Calculations on triclinic Li₈TaO₆ (P1̄, #2) with r²SCAN yield a 5d-projected electron count per Ta site in the occupied bands of 2.8, a centre of gravity of the occupied Ta 5d states with respect to the top of the valence band of -5.71 eV, a 2p-projected electron count per O site in the occupied bands of 5.3 and a centre of gravity of the occupied O 2p states with respect to the top of the valence band of -6.02 eV.

With r²SCAN, we obtain for monoclinic Zr₂CoRhSb₂ (Pm, #6) a 4d-projected electron count per Zr site in the occupied bands of 3.1, a centre of gravity of the occupied Zr 4d states with respect to the top of the valence band of -2.09 eV, a 3d-projected electron count per Co site in the occupied bands of 8.0, a centre of gravity of the occupied Co 3d states with respect to the top of the valence band of -1.29 eV, a 4d-projected electron count per Rh site in the occupied bands of 8.4 and a centre of gravity of the occupied Rh 4d states with respect to the top of the valence band of -2.69 eV.

With r²SCAN+rVV10, we obtain for Rb3Na2LiI6 (C2/m) a 4p-projected electron count per Rb site in the occupied bands of 6.0, a centre of gravity of the occupied Rb 4p states with respect to the top of the valence band of -9.65 eV, a 5p-projected electron count per I site in the occupied bands of 5.7 and a centre of gravity of the occupied I 5p states with respect to the top of the valence band of -0.76 eV.

With r²SCAN, we obtain for tetragonal CaCuP (I4₁md, #109) a 3d-projected electron count per Cu site in the occupied bands of 9.8, an occupied Cu 3d band center relative to the Fermi level of -3.44 eV, a 3p-projected electron count per P site in the occupied bands of 4.7 and an occupied P 3p band center relative to the Fermi level of -3.12 eV.

Calculations on cubic BaSrZrSnO₆ (F4̄3m, #216) with r²SCAN yield a 5p-projected electron count per Sn site in the occupied bands of 0.9, a centre of gravity of the occupied Sn 5p states with respect to the top of the valence band of -3.70 eV, a 2p-projected electron count per O site in the occupied bands of 5.1 and a centre of gravity of the occupied O 2p states with respect to the top of the valence band of -1.76 eV.

With r²SCAN+rVV10, we obtain for monoclinic K₃PaPu₂S₆ (C2/m, #12) a 3p-projected electron count per K site in the occupied bands of 6.0, an occupied K 3p band center relative to the Fermi level of -15.21 eV, a 6d-projected electron count per Pa site in the occupied bands of 2.4, a 5f-projected electron count per Pa site in the occupied bands of 1.8, an occupied Pa 5f band center relative to the Fermi level of -1.54 eV and a 6d-projected electron count per Pu site in the occupied bands of 1.9.

With r²SCAN, we obtain for tetragonal Ca₂Zn₃Ga₄Si (P4̄m2, #115) a 3d-projected electron count per Zn site in the occupied bands of 9.9, an occupied Zn 3d band center relative to the Fermi level of -7.79 eV, a 4s-projected electron count per Ga site in the occupied bands of 1.4, an occupied Ga 4s band center relative to the Fermi level of -6.64 eV, a 4p-projected electron count per Ga site in the occupied bands of 2.9 and an occupied Ga 4p band center relative to the Fermi level of -3.18 eV.

With r²SCAN+U, we obtain for monoclinic Mo₂P₄O₁₅ (P2₁/c, #14) a 4d-projected electron count per Mo site in the occupied bands of 3.5, a centre of gravity of the occupied Mo 4d states with respect to the top of the valence band of -4.35 eV, a 3p-projected electron count per P site in the occupied bands of 1.0, a centre of gravity of the occupied P 3p states with respect to the top of the valence band of -6.40 eV, a 2p-projected electron count per O site in the occupied bands of 4.9 and a centre of gravity of the occupied O 2p states with respect to the top of the valence band of -3.89 eV.

With r²SCAN, we obtain for cubic Au₄InBi (F4̄3m, #216) a 5d-projected electron count per Au site in the occupied bands of 9.7, an occupied Au 5d band center relative to the Fermi level of -4.30 eV, a 5s-projected electron count per In site in the occupied bands of 1.6, an occupied In 5s band center relative to the Fermi level of -4.62 eV, a 5p-projected electron count per In site in the occupied bands of 2.0 and an occupied In 5p band center relative to the Fermi level of -3.64 eV.

With r²SCAN, we obtain for cubic RuRhZnSi (F4̄3m, #216) a 3p-projected electron count per Si site in the occupied bands of 2.8 and an occupied Si 3p band center relative to the Fermi level of -4.72 eV.

Calculations on tetragonal Ba₂MgAu₃Bi₄ (P4̄m2, #115) with r²SCAN+rVV10 yield a 6p-projected electron count per Bi site in the occupied bands of 4.0 and an occupied Bi 6p band center relative to the Fermi level of -3.08 eV.

With r²SCAN, we obtain for tetragonal Sr₂AcAlO₅ (I4/mcm, #140) a 3p-projected electron count per Al site in the occupied bands of 0.6, a centre of gravity of the occupied Al 3p states with respect to the top of the valence band of -3.23 eV, a 6d-projected electron count per Ac site in the occupied bands of 1.1, a centre of gravity of the occupied Ac 6d states with respect to the top of the valence band of -2.36 eV, a 5f-projected electron count per Ac site in the occupied bands of 0.4 and a centre of gravity of the occupied Ac 5f states with respect to the top of the valence band of -1.93 eV.